Calculated properties

LAK predicts that B2 PdIn has a unit cell volume (Z = 1) of 37.54 Å³.
r2SCAN+rVV10 gives Ag2ZnSnS4 (Pna21) a cell volume of 724.2 Å³, a number of formula units Z of 4 and a volume per atom of 22.63 Å³.
Stillinger-Weber (force field) gives ordered Hg0.25Zn0.75S (P3m1) a volume of the conventional unit cell of 168.5 Å³ and a number of atoms in the cell of 8.
DFT (r2SCAN) gives Si3C (C2/m) a volume of the conventional unit cell (Z = 4) of 239.2 Å³.